We ran r2SCAN on LiZr2N3 (space group C2/m, No. 12) and found that its density is 5.45 g/cm³. When Hg2AsI (space group R3m, No. 160) is calculated with PET-MAD-S 1.6 (machine-learned potential), the lowest optical phonon at the zone centre (negative if imaginary) is 14.14 cm⁻¹. When La8Mg3Al2Si7 (space group Pm, No. 6) is calculated with r2SCAN+rVV10, the volume is 25.2 Å³ per atom. We ran r2SCAN+rVV10 on CdAlF5 (space group Immm, No. 71) and found that its lowest optical vibration at Γ is -45 cm⁻¹ and its highest vibration at Γ, with the longitudinal shift is 790 cm⁻¹. We ran PET-OMAD-S (machine-learned potential) on LiRhIn2 (space group Fm-3m, No. 225) (remark: without LO-TO splitting) and found that its highest zone-center phonon frequency is 335 cm⁻¹. We ran r2SCAN on PaIO6 (space group R-3, No. 148) and found that its theoretical band gap is 2.86 eV. We ran r2SCAN+U on Mg4Cr3O13 (space group P-43m) and found that its density is 1.43 g/cm³ and its energy above competing phases is 151 meV/atom. When Zr5ZnSn3 (space group P6_3/mcm, No. 193) is calculated with a learned potential, at 300 K with vibrations, on a structure that the potential relaxed and DFT didn't, the volume at 300 K with vibrations by a learned potential is 21.03 Å³ per atom. We ran r2SCAN+U+rVV10 on Mn(HCO3)2 (space group P2_1/c, No. 14) and found that its net magnetic moment is 0.00 μB per atom. When RuIrAgCu (space group P3m1, No. 156) is calculated with r2SCAN, the resistivity times mean free path, ρλ (mean over directions) is 7.303 10⁻¹⁶ Ω m², the resistivity times mean free path, ρλ (in the basal plane) is 5.894 10⁻¹⁶ Ω m², the resistivity times mean free path, ρλ (along c) is 14.00 10⁻¹⁶ Ω m², the Poisson's ratio (Hill average) is 0.323, the longitudinal speed of sound in a polycrystal is 4.823 km/s and the transverse speed of sound in a polycrystal is 2.466 km/s. We ran PBEsol on V (space group Im-3m, No. 229) and found that its lattice constant a is 2.959 Å, its density is 6.527 g/cm³ and its mean distance to the nearest neighbour is 2.563 Å. In the lab, it shows a = 3.04 Å (cubic) and a density of 6.1 g/cm³ (293 K). When Ra3Ba5Pb4 (space group Pm) is calculated with r2SCAN+rVV10, the bulk modulus is 20 GPa. When A15 Nb3Bi is calculated with r2SCAN, the density is 10.56 g/cm³, the energy above competing phases is -23 meV/atom, the cohesive energy is 5.44 eV/atom and the states at Fermi level is 0.31 per eV per atom. We ran PBE on LaCdSn (space group P6_3/mmc, No. 194) and found that its formation energy is -0.57 eV per atom. We ran r2SCAN on TiTc2Si6 (space group I4/mmm) and found that its resistivity at 300 K of a square wire 8 nm wide in r2SCAN is 61.5 μΩ cm. We ran r2SCAN+U on CrV7O8 (space group C2/m, No. 12) and found that its largest atomic moment is 2.99 μB, its magnetisation is 0.00 T and its lead of parallel spins over the best other order is -292 meV per magnetic atom. When HgInGaSe4 (space group I-4) is calculated with HSE06+D3, the net magnetic moment is 0.00 μB per atom. We ran PBE on CsF (space group F-43m, No. 216) and found that its density is 3.43 g/cm³, its energy above competing phases is 45 meV/atom and its cohesive energy is 3.53 eV/atom. Measurements on CsF (Fm-3m) find a density of 4.638 g/cm³ and a cohesive energy of 3.6 eV per atom (from formation heats). We ran HSE06 on LiGa2SbSe2 (space group I-4m2, No. 119) and found that its net magnetic moment is 0.00 μB per atom. We ran optB86b-vdW on Tl3BO3 (space group P6_3/m, No. 176) and found that its density is 7.97 g/cm³ and its energy above competing phases is -34 meV/atom. When ordered Hg0.5Mg0.5S (space group P3m1, No. 156) is calculated with PBEsol, the mean electron effective mass is 0.11 electron masses. When +0.315%-strained Si with [As] = 1.3 × 10¹⁴ cm⁻³ is calculated with VASP (r2SCAN), the binding energy is 34.7 meV, the rms radius is 3.21 nm and the freeze-out temperature is 49.1 K. When Li2SiN2 (space group P-3m1) is calculated with r2SCAN, the formation energy is -0.78 eV per atom. When BeNiF6 (space group Pbca, No. 61) is calculated with HSE06, the theoretical band gap is 3.84 eV. We ran HSE06 on beta-Li2TiO3 (space group C2/c, No. 15) and found that its net magnetic moment is 0.00 μB per atom. We ran HSE06 on Ti(SeO3)2 (space group Pa-3, No. 205) and found that its theoretical band gap is 4.28 eV. When CaAgSb (space group Pnma, No. 62) is calculated with r2SCAN+rVV10, the formation energy is -0.80 eV per atom. When Li2Zr6Ru3Cl6 (space group R-3, No. 148) is calculated with r2SCAN+rVV10, the net magnetic moment is 0.00 μB per atom. We ran r2SCAN on SrAlSiH (space group P3m1, No. 156) (under biaxial strain of -1.5% in the (0001) plane) and found that its energy relative to the unstrained cell is 5.008 meV/atom and its mean in-plane stress, positive in tension is -2.807 GPa. We ran PBE+SOC on Ga2InN3 (space group P3m1, No. 156) and found that its hole mass (harmonic mean over directions) is 0.171 m_e. We ran r2SCAN on Cs2NaI (space group R-3m) and found that its density is 2.43 g/cm³, its energy above competing phases is 80 meV/atom, its cohesive energy is 1.73 eV/atom and its states at Fermi level is 0.23 per eV per atom. We ran r2SCAN+rVV10 on BiNi3O6 (space group Cmcm, No. 63) and found that its density is 6.74 g/cm³ and its cohesive energy is 4.53 eV/atom.